First-principles data

crystal  space group  method  magnetic moment [μB per formula unit]
Ba5In4Bi5  P4nc, tetragonal  r2SCAN meta-GGA  0.00
K2SO4  P-3m1, trigonal  DFT (PBE)  0.00